First-principles data

A (100) slab of Y₅AuSe₄ (I4/m, No. 87) (film thickness 4.5 Å) was studied in DFT (PBEsol), where its work function equals 2.9 eV.
A (100) slab of K₂PtSb₂ (Cmcm, No. 63) (film thickness 10.3 Å) was studied in r2SCAN+rVV10, where its work function equals 3.3 eV.
Within r2SCAN meta-GGA, a (001) slab of SrNi₂P₂ (I4/mmm, No. 139) (outermost layer half a layer of Sr, subsurface P) is found to have a work function of 1.5 eV.
A (101̄3) slab of ScBC (P6₃/mmc, No. 194) was studied in r2SCAN meta-GGA, where its work function equals 3.4 eV.
The (001) surface of La5B2N6 (C2/m) (ending in La over N) was studied in r2SCAN meta-GGA, where its work function equals 2.8 eV.
A (110) slab of Sr₂Ca₂In₂N (I4₁/amd, No. 141) (film thickness 9.1 Å) was studied in r2SCAN+D3(BJ)-ATM, where its work function equals 2.5 eV.
Within r2SCAN meta-GGA, a (211) slab of γ′-TiNi₃ (non-spin-polarized) is found to have a work function of 4.5 eV.
Within r2SCAN meta-GGA, a (110) slab of Nb₂O₂F₃ (C2/c, No. 15) (outermost layer F, subsurface F, Nb and O) is found to have a work function of 4.5 eV.
Within r2SCAN meta-GGA, a (101̄0) slab of Pd₆Cu₂Ge (P6̄2m, No. 189) (film thickness 18.8 Å) is found to have a work function of 4.7 eV.
Within rev-vdW-DF2, a (001)-cut slab of Mg₂Sc₂Zr (~11 Å thick, indexed on the ordered crystal's axes, outermost Mg replaced by Hg) is found to have a work function of 4.2 eV.
A (100) slab of LaYBC₂ (I4mm, No. 107) (film thickness 5.6 Å) was studied in r2SCAN meta-GGA (remark: doubtful: the cell's symmetry or starting geometry may have kept it from a lower structure), where its work function equals 3.7 eV.
Within r2SCAN meta-GGA, a (101) slab of YSc (Pmma, No. 51) (outermost layer Sc, subsurface Y) is found to have a work function of 3.3 eV.
A (110) slab of elpasolite Rb₂NaNiF₆ (film thickness 11.8 Å) was studied in DFT (PBEsol) (remark: doubtful), where its work function equals 5.6 eV.
Within DFT (PBEsol), a (001) slab of Ni₄CdGa₃Bi (P4/nmm, No. 129) (non-spin-polarized) is found to have a work function of 3.9 eV.
Within r2SCAN meta-GGA, a (001) slab of IrGeSe (P2₁, No. 4) (film thickness 14.2 Å) is found to have a work function of 4.8 eV.
A (110) slab of YPd (Cmcm, No. 63) (outermost layer Y, subsurface Pd) was studied in r2SCAN meta-GGA, where its work function equals 2.5 eV.
A (100) slab of Pu2C3-type yttrium sesquicarbide (outermost layer Y₂C, subsurface Y₂C) was studied in r2SCAN meta-GGA, where its work function equals 3.1 eV.
The (10-12) surface of Sc4MnCo6Si (P-3m1) was studied in r2SCAN+rVV10, where its work function equals 3.4 eV.
A (110) slab of Cu₂TeS₃ (Cc, No. 9) (outermost layer S, subsurface Te and CuS) was studied in r2SCAN meta-GGA, where its work function equals 5.1 eV.
A (100) slab of AuBe₁₂ (I4/mmm, No. 139) (outermost layer AuBe₄, subsurface Be) was studied in r2SCAN meta-GGA, where its work function equals 5.0 eV.
A (111) slab of Ni₂TiSn (Fm3̄m, No. 225) (outermost layer Ti, subsurface Ni) was studied in r2SCAN meta-GGA, where its work function equals 3.2 eV.
A (100) slab of Sc₂RuInC (P4/mmm, No. 123) (outermost layer ScRuC, subsurface ScIn) was studied in r2SCAN meta-GGA, where its work function equals 3.6 eV.
Within r2SCAN+rVV10, a (001) slab of Ca₃Pd₂Al₉ (Immm, No. 71) is found to have a work function of 3.4 eV.
A (001) slab of LiCaGe₂ (Pnma, No. 62) was studied in r2SCAN meta-GGA, where its work function equals 3.5 eV.